First-principles data

Cu$_{4}$Pd$_{4}$La$_{3}$ (Immm) was studied in DFT (r2SCAN), where its shortest Cu–Cu bond length equals 2.42 Å, its d$_{NN}$(Pd–Cu) equals 2.56 Å and its d$_{NN}$(La–Cu) equals 3.00 Å.

The neutral yttrium vacancy (site 4 of 4) in ordered YSc$_{0.75}$In$_{0.25}$N$_{2}$ (R3m) (48-atom supercell) was studied in DFT (r2SCAN) (remark: doubtful: the moment doesn't fit the electron count, so bands are partly filled on this k-mesh), where its net spin magnetisation per cell equals 2.125 Bohr magnetons and its largest local spin magnetic moment μ$_{spin}$ equals 0.355 Bohr magnetons.

Within DFT (r2SCAN), NiErC$_{2}$ (Amm2) is found to have a ρλ figure of merit along the worst transport axis of 63.8 ×10⁻¹⁶ Ω m².

ordered La$_{3}$AsTe$_{0.5}$Se$_{1.5}$ (C2/m) was studied in r2SCAN+rVV10, where its ρλ figure of merit along the worst transport axis equals 27.5 ×10⁻¹⁶ Ω m².

Within r2SCAN+rVV10, ordered Ba$_{0.5}$Sr$_{0.5}$Te$_{0.5}$S$_{0.5}$ (R3m) is found to have an effective mass of electrons of 0.41 m0.

Within DFT (r2SCAN), YRhSn3 (I4mm) is found to have an atomic volume of 24.3 Å^3/atom.

Sr4AlBi4 (P42/nmc) was studied in r2SCAN+rVV10, where its average Bader volume of Sr equals 22.1 Å^3, its average Bader volume of Al equals 12.4 Å^3 and its average Bader volume of Bi equals 56.8 Å^3.

the (112) β-chromium orthophosphate surface (O termination above O) was studied in r2SCAN+U, where its μ$_{loc}$ (topmost Cr atoms) equals 2.39 Bohr magnetons.

K2LiMnBr5 (Cmc21) was studied in r2SCAN+U+rVV10, where its E_above_hull equals 36 meV per atom and its calculated density equals 3.42 g/cm³.

Within DFT-PBEsol, the (001) α-moly disilicide surface (I4/mmm) is found to have a vacuum work function of 4.49 eV. In experiments on MoSi2 (I4/mmm), the work function is 4.73 eV.

Within hybrid DFT (HSE06), HgCd$_{2}$Mg$_{3}$Se$_{6}$ (P3m1) (2 GPa) is found to have a relative change in volume ΔV/V$_{0}$ of -3.659 %.

AlGa$_{2}$Zn$_{6}$ (P-1) was studied in DFT (r2SCAN), where its elastic modulus c$_{44}$ equals 44.0 GPa, its elastic modulus c$_{55}$ equals 14.0 GPa, its elastic modulus c$_{66}$ equals 43.3 GPa, its elastic modulus c$_{14}$ equals 18.4 GPa, its elastic modulus c$_{15}$ equals -1.0 GPa and its elastic modulus c$_{16}$ equals 0.7 GPa.

FeGe2O4 (P4122) was studied in hybrid DFT (HSE06), where its highest Fe on-site moment magnitude within atom-centered spheres equals 3.43 Bohr magnetons.

La on Ba's site in BaLa2ZnS5 (I4/mcm) was studied in r2SCAN with HSE06 band edges, where its (1+/0) level relative to the valence band maximum equals 2.32 eV and its (1+/0) level's depth below the conduction band minimum equals 0.02 eV.

Fe$_{2}$Pr$_{2}$O$_{3}$Se$_{2}$ (I4/mmm) was studied in DFT (r2SCAN), where its atomic volume equals 17.1 Å^3/atom.

Ca3GaP3 (Cmce) was studied in DFT (r2SCAN), where its rms vibrational amplitude of calcium along a single axis at T = 0 K equals 0.054 Å, its rms vibrational amplitude of gallium along a single axis at T = 0 K equals 0.043 Å and its rms vibrational amplitude of phosphorus along a single axis at T = 0 K equals 0.053 Å.